EAM (force field) gives orthorhombic TaPt in Cmcm (+3% biaxial strain in the (010) plane) an atomic volume of 18 Å³ per atom.
PBEsol predicts that a neutral vacancy on the Fe sublattice (site 1 of 3) in tetragonal Ti4Fe3Pd in P4/mmm (32-atom cell) has a density of states within about 0.4 eV of the Fermi energy of 0.835 states/eV per atom, an electron spin polarization in an energy window around EF of 5.32 %, a total spin magnetic moment of the cell of 0.563 Bohr magnetons and a highest spin magnetic moment among all atomic sites of 0.309 Bohr magnetons.
r²SCAN predicts that Ca4Ga3Sn in Pmm2 has a volume-specific absorption cross-section σ_abs/V of a small sphere in H₂O (400–700 nm) of 19 μm²/μm³ and a volume-specific absorption cross-section σ_abs/V of a small sphere in H₂O (700–1350 nm) of 7.4 μm²/μm³.
r²SCAN + SOC gives trigonal YCu2InO4 in P-3m1 (remark: The undoped crystal's own electrons and holes change the coefficient by 10 μV/K or more up to 10¹⁸ per cm³ at 600 K and up to 10¹⁹ at 900 K, and the second set's often at heavier doping and lower temperature too. Those values, of which some even have their sign reversed, hang on the gap, and on giving electrons and holes the same relaxation time. r2SCAN usually makes a gap too narrow. HSE06 gives these bands a gap of 1.89 eV) an undoped electrical conductivity over relaxation time at 600 K of 0.0028 ×10¹⁸ per Ω m s and an undoped electrical conductivity over relaxation time at 900 K of 0.084 ×10¹⁸ per Ω m s.
r²SCAN+U gives orthorhombic Sr3Co2O5Cl2 in Imm2 a maximum sphere-projected spin moment of 2.80 Bohr magnetons.
r²SCAN gives cubic perovskite RbMgF3 in Pm-3m a frequency of the highest phonon mode of 507 cm⁻¹, a maximum longitudinal phonon frequency at the Gamma point of 507 cm⁻¹, a first moment of the normalized phonon density of states of 251 cm⁻¹, a ΘD from the first moment of the phonon DOS of 482 K, a width of the widest forbidden frequency range between phonon bands of 16 cm⁻¹ and a zero-point energy of 46.7 meV per atom.
PBEsol predicts that orthorhombic Cu2HgSiS2Se2 in Fmm2 has a lowest optical phonon frequency at Γ (imaginary shown as negative) of 33.01 cm⁻¹, a mean phonon thermal conductivity κph at a temperature of 300 K of 1.609 W/mK and a κl,avg (300 K, no isotope scattering) of 1.621 W/mK.
r²SCAN predicts that RbBaYWO6 in F-43m (temperature: 300) has a max. principal κL (300 K, BTE, r2SCAN) of 3.37 W/mK, a mean κ_lat at 300 K with no phonon–isotope scattering (r2SCAN phonon BTE) of 3.38 W/mK, a four-phonon contribution to the total scattering rate of heat-carrying phonons at 300 K (BTE, r2SCAN) of 14.4 %, a κ-weighted median phonon MFP (r2SCAN, BTE, 300 K) of 15.5 nm, a phononic thermal conductivity κph parallel to the crystallographic a axis at 300 K from the BTE at the r2SCAN level of 3.37 W/mK and a b-axis κl at T = 300 K obtained by solving the BTE with the r²SCAN functional of 3.37 W/mK.
r²SCAN+U gives triclinic MnFeTi2O6 in P1 (at 600 K) a κph ∥ a of 4.0 W/mK, a lattice thermal conductivity along [010] of 4.0 W/mK and a lattice thermal conductivity along the c axis of 3.7 W/mK.
r²SCAN+U+rVV10 predicts that rhombohedral CsMnCl3 in R-3m has a bulk modulus B0 of 25 GPa.
HSE06 + SOC gives hole carriers in shirokshinite (KNaMg2Si4O10F2) (remark: The holes are so heavy that they may hop rather than move in bands, which the calculation assumes) a peak τ-scaled power factor σS²/τ at 300 K of 5.3 ×10¹⁰ W/(m K² s), a peak τ-scaled power factor σS²/τ at 600 K of 6.4 ×10¹⁰ W/(m K² s) and a peak τ-scaled power factor σS²/τ at 900 K of 8.5 ×10¹⁰ W/(m K² s).
vdW-DF-cx predicts that tetragonal Nb2SiTe2 in I4/mmm has a magnetization M of 0.0 μ_B/atom.
r²SCAN+rVV10 predicts that Np-237 Mossbauer data on monoclinic Rb3Ca2NpS6 in C2/m has an isomer shift at Np nuclei (NpAl2 standard) of -20 mm/s.
r²SCAN+rVV10 gives hexagonal CaCuBi in P63/mmc (remark: with spin-orbit coupling) an E_compound − E_competing phases of 70 meV per atom.
PBEsol gives rhombohedral SrLa2SnO6 in R-3 (-3% uniaxial strain along [11-20]) a calculated Eg (direct) of 4.305 eV.
r²SCAN+rVV10 predicts that BaAg2P4 in Fddd has a formation energy per atom of -0.5 eV per atom.
r²SCAN+rVV10 and r²SCAN predicts that triclinic NSe2 in P1 has a frequency of the strongest IR mode of 122 cm⁻¹, an intensity of the strongest IR band of 2.42 km/mol, a total infrared intensity of 9.85 km/mol and a wavenumber of the highest-lying longitudinal polar phonon of 2392 cm⁻¹.
r²SCAN gives tetragonal Sc10C3Bi4 in I4/mmm a rigidity modulus of 53.0 GPa, a modulus of elasticity in tension of 132 GPa, a Poisson's ratio of 0.25, a ρ of 6.40 g/cc, a B of 86.8 GPa and a universal anisotropy of 0.52.
r²SCAN + SOC gives mobile electrons in orthorhombic GeAs2 in Pbam (remark: The undoped crystal's own electrons and holes change the coefficient by 10 μV/K or more up to 10¹⁸ per cm³ at 900 K, and the second set's often at heavier doping and lower temperature too. Those values hang on the gap, and on giving electrons and holes the same relaxation time. r2SCAN usually makes a gap too narrow. HSE06 gives these bands a gap of 1.24 eV) a thermopower at 900 K for a doping level of 1e+18 cm⁻³ of -599 μV K⁻¹, a thermopower at 900 K for a doping level of 1e+19 cm⁻³ of -446 μV K⁻¹, a thermopower at 900 K for a doping level of 1e+20 cm⁻³ of -264 μV K⁻¹ and a thermopower at 900 K for a doping level of 1e+21 cm⁻³ of -118 μV K⁻¹.
r²SCAN+rVV10 gives monoclinic CaLa5S6 in C2/m a single-crystal elastic constant C11 of 139 GPa, a single-crystal elastic constant C12 of 44.6 GPa, a single-crystal elastic constant C13 of 64.5 GPa, a single-crystal elastic constant C22 of 139 GPa, a single-crystal elastic constant C23 of 64.9 GPa and a single-crystal elastic constant C33 of 119 GPa.
r²SCAN shifted to the HSE06 gap gives monoclinic Ag2Mo2O5(SeO3)2 in C2/c a direct absorption onset at α = 1 μm⁻¹ of 3.27 eV, a calculated E_onset − Eg of 0.06 eV, a direct absorption onset at α = 10 μm⁻¹ of 3.51 eV, a direct optical absorption coefficient α at λ = 589 nm of 0.00 per μm and an ideal PCE at 0.5 μm absorber thickness (direct transitions only) of 2.4 %.
r²SCAN gives HfCu2Zn in Fm-3m an occupation n_5d per Hf atom of 3.7, an EF-referenced center of mass of the occupied Hf 5d partial DOS of -2.45 eV, an occupation n_3d per Cu atom of 9.7, an EF-referenced center of mass of the occupied Cu 3d partial DOS of -3.49 eV, an occupation n_3d per Zn atom of 9.9 and an EF-referenced center of mass of the occupied Zn 3d partial DOS of -7.22 eV.
LDA gives L12 Fe3Ge a lowest optical phonon frequency at Γ (imaginary shown as negative) of 163.5 cm⁻¹.
PBEsol predicts that Hf2SnGeO8 in Cmmm has a bulk modulus B0 of 217 GPa.
r²SCAN+rVV10 predicts that Fd-3m LiGa(100) on Pm-3m Ca3SnO(100) has a shortest film–substrate distance of 1.83 Å and an interface dipole potential of 1.74 eV.
PBEsol predicts that monoclinic LuNbO4 in C2/m has a mean high-frequency relative permittivity of 4.395 and a polarization-averaged long-wavelength refractive index of 2.096.
r²SCAN+rVV10 gives C9H15GdO12 in Cc a bulk modulus B0 of 44 GPa.
PBEsol+DMFT at 600 K with a fixed double counting gives tetragonal Fe4CoAl5 in P4/m (double counting: fixed, bands: pbesol, kelvin: 600) a magnetic-ion character at the poorer band edge in DMFT, set to 0 if gapless or if a wide band determines the gap of 0.00 %.
HSE06 predicts that monoclinic Pd7Pt3 in C2/m has a calculated band-gap energy of 0.0 eV.
r²SCAN+U gives Li3FeIn2O6 in C2/m a valence-band separation Ev1 − Ev2 within the VBM spin channel of 0.04 eV.
r²SCAN gives rhombohedral Ca4RhO6 in R-3c a Ca 3d contribution to N(EF) in states per eV per Ca atom of 0.012, a Rh 4d contribution to N(EF) in states per eV per Rh atom of 0.65 and an O 2p contribution to N(EF) in states per eV per O atom of 0.081.
PBEsol predicts that monoclinic Sr3Al2As3P in C2 has a bulk modulus B0 of 50 GPa.